{"compound": "Li4Ca3Si2N6", "space_group": "C2/m, No. 12", "system": "at a temperature of 600 K", "method": "r2SCAN", "lattice thermal conductivity within one 100 nm grain (a) [W/(m K)]": 2.4, "lattice thermal conductivity within one 100 nm grain (b) [W/(m K)]": 2.1, "lattice thermal conductivity within one 100 nm grain (c) [W/(m K)]": 2.3}
{"compound": "SrH4N2", "space_group": "I4_1/amd, No. 141", "system": "(110) face, 7.7 Å thin film", "method": "PBEsol", "surface energy [J/m2]": 0.3}
{"compound": "Hg3ZrSe2Cl6", "space_group": "P21/c", "method": "r2SCAN+rVV10", "nearest neighbours (Zr–Cl) [Å]": 2.47, "nearest neighbours (Hg–Se) [Å]": 2.51}
{"compound": "Al7P2As3Sb2", "space_group": "R3m, No. 160", "method": "PET-MAD-S 1.6 (machine-learned potential)", "elastic constant C44 [GPa]": 34.07, "Poisson's ratio (Hill average)": 0.259, "Vickers hardness (empirical estimate) [GPa]": 5.606, "longitudinal speed of sound in a polycrystal [km/s]": 5.667, "transverse speed of sound in a polycrystal [km/s]": 3.231, "elastic Debye temperature [K]": 370.7}
{"compound": "La2Pd4Pt2B", "space_group": "I4/mmm", "system": "(001) surface, ending in La2Pt2 over Pd4B and, on the other side, ending in Pd4B over La2Pt2", "method": "r2SCAN", "mean surface energy [J/m²]": 1.22, "mean tensile surface stress averaged over directions [N/m]": 3.0}
{"compound": "La2Ir3Sb4", "space_group": "Pnma, No. 62", "method": "r2SCAN", "energy of formation [eV/atom]": -0.9}
{"compound": "beta-molybdenum digermanide", "system": "-3.6% uniaxial deformation along [100]", "method": "r2SCAN", "lowest optical phonon at the zone centre (negative if imaginary) [cm⁻¹]": 192.8}
{"compound": "BeMg3Te4", "space_group": "Cm", "method": "AM05", "volume [Å³/atom]": 31}
{"compound": "Ta6NbPd", "space_group": "Cmmm, No. 65", "method": "r2SCAN", "shear modulus [GPa]": 54.6, "Young's modulus [GPa]": 150, "Poisson ratio": 0.38, "density [g/cm³]": 15.3, "hydrostatic bulk modulus [GPa]": 201, "universal anisotropy index": 0.04}
{"compound": "příbramite (copper antimony diselenide)", "system": "H_i", "method": "DD-RSH-CAM", "transition level above valence band (+1/-1) [eV]": 0.70, "transition level below conduction band (+1/-1) [eV]": 0.61}
{"compound": "spinel tritin tetranitride", "space_group": "Fd-3m, No. 227", "method": "r2SCAN", "highest polar longitudinal frequency [cm-1]": 704}
{"compound": "KZnP", "space_group": "P-6m2, No. 187", "system": "with the lattice vectors of RbZnP", "method": "HSE06", "theoretical band gap [eV]": 1.1}